Crystal & Space group & System & Functional & Remark & Result & experiment \\
\hline
Sr2FePdO6 & R-3 & - & DFT-r2SCAN & - & shear modulus μ 40 GPa; E 110 GPa & - \\
(001) Zr4V3CrAs4 surface & P2_1/m & - & DFT-r2SCAN & - & surface energy γ 1.97 J m⁻² & - \\
Cr3H9S2O15 & P1 & - & r2SCAN+U+rVV10 & - & formation enthalpy -1.58 eV/atom & - \\
lanthanum lutetium oxide & Pnma & - & DFT-PBEsol & - & formation enthalpy -3.54 eV/atom & - \\
rhombohedral calcium monouranate & - & free carriers (electrons) & r2SCAN with spin–orbit coupling & The electrons are so heavy that they may hop rather than move in bands, which the calculation assumes & S (300 K, doping 1e+18 cm⁻³) -814 uV/K; S (300 K, doping 1e+19 cm⁻³) -615 uV/K; S (300 K, doping 1e+20 cm⁻³) -417 uV/K; S (300 K, doping 1e+21 cm⁻³) -220 uV/K & - \\
(101) CaFePN surface & P4/nmm & Ca termination above Fe & DFT-r2SCAN & - & on-site magnetic moment μ of the outermost Fe atoms 2.09 μB & - \\
Ga4B2As3Sb3 & P3m1 & - & N12 & - & bulk modulus 66 GPa & - \\
cubic GaP(110)/tetragonal Ga2Te5(101) interface & - & - & r2SCAN+rVV10 with HSE06 band edges & - & valence-band offset (GaP minus Ga2Te5) -0.157 eV; conduction-band offset (GaP minus Ga2Te5) 0.560 eV & - \\
Cs2TlP & Imm2 & - & r2SCAN+rVV10 & - & a-axis electron effective mass 0.55 mₑ; conduction-band effective mass along c 0.80 mₑ; electron effective mass along b 2.0 mₑ & - \\
CsNa8B21O36 & I-4 & Mg on Na's site, site 8g at 0.1 0.39 0.95 & r2SCAN with HSE06 band edges & further charges may be stable & 0–0 transition energy for hole capture starting from charge state 0 5.08 eV; reorganization energy for hole capture by the q = 0 defect 2.61 eV; mean phonon energy of the q → q + 1 hole-capture transition with q = 0 102 meV; lower bound to the Huang-Rhys S factor for hole capture at a centre in charge state 0 25.5; classical nonradiative hole-trapping barrier (defect charge 0 before capture) 0.59 eV; free-to-bound emission peak (radiative hole capture, initial q = 0) 2.47 eV & - \\
La3YS6 & R-3 & - & r2SCAN+rVV10 & - & elastic stiffness constant C11 96.0 GPa; elastic stiffness constant C12 45.7 GPa; elastic stiffness constant C13 54.7 GPa; elastic stiffness constant C33 73.1 GPa; elastic stiffness constant C44 18.3 GPa; elastic stiffness constant C14 -1.7 GPa & - \\
Ag5Bi2O6 & P-31m & - & DFT-r2SCAN & - & O 2p orbital occupancy per atom 5.0; centre of gravity of the occupied O 2p states with respect to the Fermi energy -3.77 eV & - \\
beta-NaFeO2-type magnesium silicon nitride & - & sodium on the magnesium site, 1 in 8 & DFT-HSE06 & - & calculated largest spacing between adjacent energy levels near the Fermi level 3.865 eV; calculated E_LUMO − E_HOMO 1.084 eV; net magnetic moment of the simulation cell (spin only) 1 μB; maximum atom-resolved spin moment 0.471 μB & undoped MgSiN2 (Pna21): band gap 5.6 eV (X-ray emission and absorption) \\
Ca2CrN3 & P-1 & - & DFT-r2SCAN & - & electron effective mass 1.80 mₑ & - \\
Ca(ClO4)2·4H2O & P-1 & - & r2SCAN+rVV10 & - & E above hull 30 meV per atom; cohesive energy 3.45 eV/atom; calculated density 2.23 g/cc & density 2.1 g/cm³ \\
ZrSiTe4 & Cmc2_1 & - & r2SCAN+rVV10 & - & hydrostatic pressure coefficient of the energy gap -79.5 meV/GPa; calculated derivative of the band gap with respect to ln V 2.11 eV; calculated rate of change of the minimum vertical gap with the natural logarithm of volume 2.86 eV; bulk modulus under hydrostatic loading 26.5 GPa & - \\
YHfZn2 & P4/mmm & - & DFT-r2SCAN & - & elastic stiffness constant C11 120 GPa; elastic stiffness constant C12 79.1 GPa; elastic stiffness constant C13 71.6 GPa; elastic stiffness constant C33 133 GPa; elastic stiffness constant C44 67.8 GPa; elastic stiffness constant C66 73.8 GPa & - \\
Tl4Mg3MnF12 & Im-3m & - & r2SCAN+U & - & E above hull 2 meV per atom; calculated density 6.96 g/cc; spin-orbit-corrected formation energy per atom -2.918 eV/atom & - \\
Sr2La2O5 & Cmcm & - & DFT-HSE06 & - & calculated energy gap 4.48 eV & - \\
Co8BC3 & C2/m & no spin & DFT-r2SCAN & - & volume 9.0 Å³ per atom & - \\
BaLa7Mg5Nb3O24 & P1 & - & DFT-r2SCAN & - & E above hull 14 meV per atom; cohesive energy 6.52 eV/atom; calculated density 6.17 g/cc & - \\
Dy4MgRh & F-43m & (110) surface, ending in Mg over Rh, 5 Dy and Dy6Mg2Rh2 & DFT-r2SCAN & - & outward displacement of the outermost Mg atoms relative to the slab centre -0.06 Å & - \\
4H-carborundum & - & magnesium–gallium defect pair (Mg_Si–Ga_Si) & DFT-r2SCAN & - & minimum computed energy of the pair at 4.36 Å relative to the pair at its shortest separation (total charge -3) -0.44 eV & - \\
Mn3Ga2Al & Cmmm & - & DFT-r2SCAN & - & magnetic moment per atom 0.00 Bohr magnetons per atom & - \\